{"formula": "tetragonal Pd2Te", "sg": "I4/mmm", "xc": "r2SCAN meta-GGA", "R(450 nm) [%]": 55, "R(550 nm) [%]": 58, "R(633 nm) [%]": 57, "R(650 nm) [%]": 56}
{"formula": "monoclinic Tm2ZrO5", "sg": "C2/m", "xc": "r2SCAN0", "remark": "4f moments left out", "magnetic moment per atom [μB/atom]": 0.00}
{"formula": "BaFeAl3", "sg": "Pm-3m", "xc": "r2SCAN meta-GGA", "remark": "The state that began with all its spins parallel has moments of quite other sizes, and lies 43 meV per spin above this order in r2SCAN, which is far less than in the model. So its spins don't follow the model, and none of these values can be relied on", "MFA critical temperature T_c [K]": 583}
{"formula": "hexagonal NbCu2", "sg": "P6/mmm", "xc": "r2SCAN meta-GGA", "EFG V_zz (Nb) [×10²¹ V/m²]": 5.51, "Nb-site field-gradient asymmetry parameter": 0.00, "magnitude of the Nb quadrupole coupling constant [MHz]": 42.6, "Nb NQR frequency ν_NQR (highest line) [MHz]": 7.10, "EFG V_zz (Cu) [×10²¹ V/m²]": 2.39, "Cu-site field-gradient asymmetry parameter": 0.00}
{"formula": "tetragonal MgCdSi2P4", "sg": "I-4", "case": "V_Cd^×, Cd-rich limit", "xc": "r2SCAN meta-GGA", "formation energy without structural relaxation [eV]": 3.57, "change in total magnetic moment [μ_B]": 2}
{"formula": "tetrataenite (NiFe)", "case": "uniaxially strained by +1.5% along [100]", "xc": "optPBE-vdW", "remark": "doubtful", "Fermi-surface average of v_F [10⁵ m/s]": 4.365}
{"formula": "trigonal In2GaN3", "sg": "P-3m1", "xc": "TASK", "remark": "doubtful: the run may have ended in a false, metastable or unconverged electronic or spin state", "computed electronic band gap [eV]": 1.34}
{"formula": "rhombohedral Ta4TiC5", "sg": "R-3m", "case": "vanadium incorporated on the Ta sublattice (site 2 of 2), 1 in every 16 substituted", "xc": "DFT (PBEsol)", "DOS within ~0.4 eV of E_F [states/eV per atom]": 0.321}